DFT-r2SCAN predicts that Zn6Te5S (space group P31m) has a cell volume V of 322.5 Å³ and a number of formula units Z of 1. DFT-r2SCAN predicts that Cs2ScSe4Y (space group P-3m1, trigonal) has a cell volume V of 247.8 Å³, a number of formula units Z of 1 and a volume per atom of 30.97 Å³. DFT-r2SCAN gives Pt2PbGe2 (space group P63/mmc) a cell volume V (10 atoms) of 198.1 Å³. HISS gives LaNi2SbAs (space group Cmcm) a cell volume V of 367.6 Å³ and a number of formula units Z of 4. DFT-r2SCAN predicts that Mg4SSeTe2 (space group R3m, rhombohedral) has a cell volume V (hexagonal axes) of 693.2 Å³, a number of formula units Z of 3 and a volume per atom of 28.88 Å³. optB86b-vdW predicts that SeSi2 (space group Pmmn, orthorhombic) has a cell volume V (Z = 2) of 131.8 Å³. DFT-r2SCAN predicts that La3Lu2S3Se3Y (space group Cm, monoclinic) has a cell volume V (Z = 2) of 577.0 Å³. DFT-r2SCAN gives BLiO8W2 (space group P2, monoclinic) a cell volume V of 286.1 Å³ and a number of formula units Z of 2. DFT-PBEsol gives Mg2PbS3 (space group P-3m1, trigonal) a cell volume V (Z = 1) of 120.6 Å³. DFT-PBE predicts that AlSe8V4 (space group F-43m, cubic) has a cell volume V of 1071 Å³ and a number of formula units Z of 4. DFT-HSE06 predicts that LaLuO3 (space group R-3, rhombohedral) has a cell volume V (hexagonal axes) of 3852 Å³ and a number of formula units Z of 48. DFT (LDA) predicts that AgCuInPd3 (space group P3m1, trigonal) has a cell volume V of 88.48 Å³, a number of formula units Z of 1 and a volume per atom of 14.75 Å³. PET-OMat-S (machine-learned potential) predicts that Au4Ag5 (space group I4/mmm) has a cell volume V of 320.8 Å³ and a number of atoms in the cell of 18. rev-vdW-DF2 gives CuNiSr2 (space group P6_3/mmc, hexagonal) a cell volume V of 238.3 Å³, a number of atoms in the cell of 8 and a volume per atom of 29.79 Å³. PET-OMat-S+D3(BJ) (machine-learned potential) gives ordered Ga0.2Al0.8As (space group Imm2, orthorhombic) a cell volume V of 456.2 Å³ and a number of atoms in the cell of 20. DFT-PBEsol gives CoNi5PdPt (space group P4/mmm, tetragonal) a cell volume V of 92.92 Å³ and a number of formula units Z of 1. PET-OMAD-S (machine-learned potential) gives TaNbN (space group P3m1) a cell volume V (3 atoms) of 39.70 Å³ and a volume per atom of 13.23 Å³. DFT-r2SCAN predicts that zincblende GeSn has a cell volume V of 230.3 Å³ and a number of formula units Z of 4. DFT-r2SCAN predicts that GeTi2 (space group P4/nmm, tetragonal) has a cell volume V of 98.10 Å³ and a number of atoms in the cell of 6. r2SCAN+rVV10 predicts that ordered LiIn0.5Al0.5Te2 (space group Pc, monoclinic) has a cell volume V (16 atoms) of 499.8 Å³. DFT-r2SCAN gives CaF5KRb2 (space group P4/mmm, tetragonal) a cell volume V (9 atoms) of 182.0 Å³. rSCAN gives Ni2TaAl (space group P4/mmm) a cell volume V (Z = 1) of 51.26 Å³. rev-vdW-DF2 predicts that Sn2Ge6Se7S (space group Cm) has a cell volume V (32 atoms) of 769.2 Å³. r2SCAN+rVV10 predicts that AsBiSe2Te (space group R3m, rhombohedral) has a cell volume V (hexagonal axes, Z = 3) of 416.6 Å³. TPSS gives TaTiW2 (space group F-43m, cubic) a cell volume V (16 atoms) of 259.0 Å³ and a volume per atom of 16.19 Å³. DFT-r2SCAN predicts that CuGeZn2 (space group Pmm2, orthorhombic) has a cell volume V of 58.75 Å³ and a number of atoms in the cell of 4. DFT-PBEsol predicts that CN3RuW3 (space group P3m1, trigonal) has a cell volume V (Z = 1) of 80.73 Å³ and a volume per atom of 10.09 Å³. PET-MAD-S 1.6 (machine-learned potential) predicts that KNaGe2H6 (space group Pm) (remark: doubtful: it relaxed to a cell whose proportions differ from the given one's by over 8%) has a cell volume V of 166.1 Å³ and a number of formula units Z of 1. DFT-r2SCAN gives C2S2Sc8SeTe (space group C2/m, monoclinic) a cell volume V of 584.8 Å³, a number of formula units Z of 2 and a volume per atom of 20.89 Å³. r2SCAN+rVV10 predicts that F2O6P2Th (space group P-3m1, trigonal) has a cell volume V of 153.7 Å³ and a number of atoms in the cell of 11. rev-vdW-DF2 predicts that O2Si (space group Fd-3m, cubic) has a cell volume V of 415.2 Å³, a number of formula units Z of 8 and a volume per atom of 17.30 Å³. mBEEF predicts that CNb2Sb MAX phase (space group P6_3/mmc, hexagonal) has a cell volume V of 124.0 Å³ and a number of atoms in the cell of 8.